With r2SCAN+rVV10, we obtain for CaLaCo4Ge4 (P4/mmm, #123) a DOS within ~0.2 eV of EF of 0.599 states/eV per atom.
With MS1, we obtain for ordered YGa0.5Al0.5 (P4/mmm, #123) a DOS within ~0.2 eV of EF of 0.379 states/eV per atom and a Fermi-surface average of vF of 5.330 10⁵ m/s.